Calculated properties

| Formula | Space group | Case | Theory | Result |
|---|---|---|---|---|
| ZnGa2O4 (100) [Fd-3m] covered by Co2FeAl (100) [Fm-3m] | - | - | r²SCAN+rVV10 | minimum atom–atom distance between film and substrate 1.75 Å; interface dipole Δ -1.93 eV |
| Sc3SeBr4Cl3 | #156 | - | r²SCAN+rVV10 | zz component of the Cl electric-field-gradient tensor in its principal axis system -6.88 ×10²¹ V/m²; asymmetry parameter η of the Cl EFG tensor 0.33; Cl NQCC (absolute value) 13.6 MHz; highest Cl NQR frequency 6.92 MHz |
| SnPAsO6 | P312 | on the lattice of SnVAsO6 | r2SCAN meta-GGA | DOS near EF (about ±0.2 eV) 0.030 states/eV per atom |
| Ca2Au15Bi2 intermetallic | #166 | - | r2SCAN meta-GGA | Fermi-level density of states g(EF) in the presence of SOC 0.31 per eV per atom |